Computed values

formula  space group  system  theory  result
WRh3Ir2  Pmmn  -  r2SCAN meta-GGA  nearest-neighbour Rh–Ir distance 2.68 Å; nearest-neighbour W–Rh distance 2.68 Å
Ag2MoBr6  R-3  +1% [11-20] uniaxial strain  PBEsol+DMFT  theoretical VBM–CBM gap 0.00 eV